Calculations on RhZrCa in #129 with r²SCAN yield an average atomic basin volume of calcium from Bader analysis of 17.0 Å3, an average atomic basin volume of zirconium from Bader analysis of 17.3 Å3 and an average atomic basin volume of rhodium from Bader analysis of 39.9 Å3.
With r²SCAN, we obtain for Ni6IrPt in P4/mmm an average atomic basin volume of nickel from Bader analysis of 10.2 Å3, an average atomic basin volume of iridium from Bader analysis of 16.2 Å3 and an average atomic basin volume of platinum from Bader analysis of 16.7 Å3.
Calculations on AlZn2Au2 in #59 with r²SCAN yield an average atomic basin volume of gold from Bader analysis of 25.2 Å3, an average atomic basin volume of zinc from Bader analysis of 14.0 Å3 and an average atomic basin volume of aluminum from Bader analysis of 8.0 Å3.
With r²SCAN, we obtain for RhRuTiSc in #99 an average atomic basin volume of scandium from Bader analysis of 9.9 Å3, an average atomic basin volume of titanium from Bader analysis of 9.4 Å3, an average atomic basin volume of ruthenium from Bader analysis of 21.3 Å3 and an average atomic basin volume of rhodium from Bader analysis of 21.4 Å3.
With r²SCAN, we obtain for Sr6MnN5 in P63/mcm an average atomic basin volume of strontium from Bader analysis of 19.8 Å3, an average atomic basin volume of manganese from Bader analysis of 20.4 Å3 and an average atomic basin volume of nitrogen from Bader analysis of 21.6 Å3.
Calculations on La4PN2Te2 in C2/m with r2SCAN+rVV10 yield an average atomic basin volume of lanthanum from Bader analysis of 22.3 Å3, an average atomic basin volume of phosphorus from Bader analysis of 30.5 Å3, an average atomic basin volume of nitrogen from Bader analysis of 16.8 Å3 and an average atomic basin volume of tellurium from Bader analysis of 44.2 Å3.
With r²SCAN, we obtain for HfLi2Cs2S4 in #12 an average atomic basin volume of cesium from Bader analysis of 34.8 Å3, an average atomic basin volume of lithium from Bader analysis of 3.4 Å3, an average atomic basin volume of hafnium from Bader analysis of 12.8 Å3 and an average atomic basin volume of sulfur from Bader analysis of 32.2 Å3.
Calculations on UTe4Cl6 in C2/m with r2SCAN+rVV10 yield an average atomic basin volume of uranium from Bader analysis of 18.6 Å3, an average atomic basin volume of tellurium from Bader analysis of 36.4 Å3 and an average atomic basin volume of chlorine from Bader analysis of 32.8 Å3.
Calculations on LaNi3Ga in Imma with r²SCAN yield an average atomic basin volume of lanthanum from Bader analysis of 22.0 Å3, an average atomic basin volume of nickel from Bader analysis of 15.2 Å3 and an average atomic basin volume of gallium from Bader analysis of 16.6 Å3.
With r²SCAN, we obtain for Zr10Ge6C in #162 an average atomic basin volume of zirconium from Bader analysis of 15.7 Å3, an average atomic basin volume of germanium from Bader analysis of 24.3 Å3 and an average atomic basin volume of carbon from Bader analysis of 14.8 Å3.
With r²SCAN, we obtain for Ir4Zr3Sc in #47 an average atomic basin volume of scandium from Bader analysis of 9.8 Å3, an average atomic basin volume of zirconium from Bader analysis of 12.5 Å3 and an average atomic basin volume of iridium from Bader analysis of 23.1 Å3.
Calculations on Co5TiSc2Si2 in #127 with r²SCAN yield an average atomic basin volume of scandium from Bader analysis of 10.3 Å3, an average atomic basin volume of titanium from Bader analysis of 10.2 Å3, an average atomic basin volume of cobalt from Bader analysis of 15.6 Å3 and an average atomic basin volume of silicon from Bader analysis of 12.5 Å3.